Simulation summary

CaBi2S2F4 (I4/mmm)
functional: r²SCAN
average QTAIM atomic volume of Ca: 11.4 Å^3
average QTAIM atomic volume of Bi: 18.2 Å^3
average QTAIM atomic volume of S: 23.3 Å^3
average QTAIM atomic volume of F: 13.4 Å^3

YZr2Zn3 (P4/mmm)
functional: r²SCAN
elastic constant C11: 128 GPa
elastic constant C12: 77.4 GPa
elastic constant C13: 77.5 GPa
elastic constant C33: 129 GPa
elastic constant C44: 65.0 GPa
elastic constant C66: 65.8 GPa

TiTeSe4 (Imma)
functional: HSE06
calculated direct gap Eg^dir: 0.59 eV
calculated Eg^SOC: 0.48 eV
calculated minimum direct band gap with spin-orbit coupling: 0.57 eV

C16H18ClN3O (P-1)
functional: r²SCAN+rVV10
number of 2p electrons per carbon atom in filled states: 2.8
DOS-weighted average of E − E_VBM over occupied C 2p states: -5.31 eV
number of 1s electrons per hydrogen atom in filled states: 0.7
DOS-weighted average of E − E_VBM over occupied H 1s states: -5.82 eV
number of 2p electrons per oxygen atom in filled states: 4.7
DOS-weighted average of E − E_VBM over occupied O 2p states: -3.76 eV